First-principles data

| formula | space group | theory | result |
|---|---|---|---|
| NpOF3 | C2/m | r2SCAN+rVV10 shifted to the HSE06 gap | onset of direct absorption at 1 per μm 3.80 eV; calculated onset above band gap 0.14 eV; direct absorption at 589 nm 0.00 per μm; efficiency of an ideal solar cell 0.5 μm thick by direct absorption 0.3 % |
| C10H11Cl2NO2 | Pc | r2SCAN+rVV10 shifted to the HSE06 gap | onset of direct absorption at 1 per μm 3.44 eV; calculated onset above band gap 0.07 eV; onset of direct absorption at 10 per μm 4.04 eV; direct absorption at 589 nm 0.00 per μm; efficiency of an ideal solar cell 0.5 μm thick by direct absorption 1.3 % |
| KRhSnO4 | Imma | r2SCAN shifted to the HSE06 gap | onset of direct absorption at 1 per μm 3.30 eV; calculated onset above band gap 0.22 eV; onset of direct absorption at 10 per μm 3.84 eV; direct absorption at 589 nm 0.00 per μm; efficiency of an ideal solar cell 0.5 μm thick by direct absorption 2.3 % |
| C18H13AuFP | P-1 | r2SCAN+rVV10 shifted to the HSE06 gap | onset of direct absorption at 1 per μm 3.87 eV; calculated onset above band gap 0.06 eV; onset of direct absorption at 10 per μm 3.92 eV; direct absorption at 589 nm 0.00 per μm; efficiency of an ideal solar cell 0.5 μm thick by direct absorption 0.1 % |
| α-P4S4 | C2/c | r2SCAN+rVV10 shifted to the HSE06 gap | onset of direct absorption at 1 per μm 3.07 eV; calculated onset above band gap 0.17 eV; onset of direct absorption at 10 per μm 3.32 eV; direct absorption at 589 nm 0.00 per μm; efficiency of an ideal solar cell 0.5 μm thick by direct absorption 3.8 % |
| PaTaO5 | C2/c | r2SCAN shifted to the HSE06 gap | onset of direct absorption at 1 per μm 4.77 eV; calculated onset above band gap 0.34 eV; onset of direct absorption at 10 per μm 5.04 eV; direct absorption at 589 nm 0.00 per μm; efficiency of an ideal solar cell 0.5 μm thick by direct absorption 0.0 % |
| SrIrF5 | C2/c | r2SCAN shifted to the HSE06 gap | onset of direct absorption at 1 per μm 3.66 eV; calculated onset above band gap 0.73 eV; onset of direct absorption at 10 per μm 3.77 eV; direct absorption at 589 nm 0.00 per μm; efficiency of an ideal solar cell 0.5 μm thick by direct absorption 0.7 % |
| RbCeSi2O6 | C2/c | r2SCAN+U shifted to the HSE06 gap | onset of direct absorption at 1 per μm 4.43 eV; calculated onset above band gap 0.01 eV; onset of direct absorption at 10 per μm 8.07 eV; direct absorption at 589 nm 0.00 per μm; efficiency of an ideal solar cell 0.5 μm thick by direct absorption 0.0 % |
| C9H12N2O3S | P-1 | r2SCAN+rVV10 shifted to the HSE06 gap | onset of direct absorption at 1 per μm 3.85 eV; calculated onset above band gap 0.04 eV; onset of direct absorption at 10 per μm 4.04 eV; direct absorption at 589 nm 0.00 per μm; efficiency of an ideal solar cell 0.5 μm thick by direct absorption 0.2 % |
| KAlBr4 | Pnna | r2SCAN+rVV10 shifted to the HSE06 gap | onset of direct absorption at 1 per μm 5.73 eV; calculated onset above band gap 0.31 eV; onset of direct absorption at 10 per μm 6.46 eV; direct absorption at 589 nm 0.00 per μm; efficiency of an ideal solar cell 0.5 μm thick by direct absorption 0.0 % |
| BaGa4O7 | C2/c | r2SCAN shifted to the HSE06 gap | onset of direct absorption at 1 per μm 4.66 eV; calculated onset above band gap 0.42 eV; onset of direct absorption at 10 per μm 5.45 eV; direct absorption at 589 nm 0.00 per μm; efficiency of an ideal solar cell 0.5 μm thick by direct absorption 0.0 % |
| K2U7O22 | Pbam | r2SCAN shifted to the HSE06 gap | onset of direct absorption at 1 per μm 3.73 eV; calculated onset above band gap 0.28 eV; onset of direct absorption at 10 per μm 4.19 eV; direct absorption at 589 nm 0.00 per μm; efficiency of an ideal solar cell 0.5 μm thick by direct absorption 0.7 % |
| C22H16Cd3N30S6 | P-1 | r2SCAN+rVV10 shifted to the HSE06 gap | onset of direct absorption at 1 per μm 4.73 eV; calculated onset above band gap 0.17 eV; onset of direct absorption at 10 per μm 4.99 eV; direct absorption at 589 nm 0.00 per μm; efficiency of an ideal solar cell 0.5 μm thick by direct absorption 0.0 % |
| BaTeS2O8 | C2/m | r2SCAN shifted to the HSE06 gap | onset of direct absorption at 1 per μm 3.51 eV; calculated onset above band gap 0.05 eV; onset of direct absorption at 10 per μm 5.42 eV; direct absorption at 589 nm 0.00 per μm; efficiency of an ideal solar cell 0.5 μm thick by direct absorption 1.2 % |
| Sr3RhAmO6 | R-3c | r2SCAN shifted to the HSE06 gap | onset of direct absorption at 1 per μm 3.21 eV; calculated onset above band gap 0.02 eV; onset of direct absorption at 10 per μm 4.76 eV; direct absorption at 589 nm 0.00 per μm; efficiency of an ideal solar cell 0.5 μm thick by direct absorption 0.8 % |
| CsMnCr2O8 | P-1 | r2SCAN+U shifted to the HSE06 gap | onset of direct absorption at 1 per μm 2.81 eV; calculated onset above band gap 0.10 eV; onset of direct absorption at 10 per μm 3.62 eV; direct absorption at 589 nm 0.00 per μm; efficiency of an ideal solar cell 0.5 μm thick by direct absorption 2.1 % |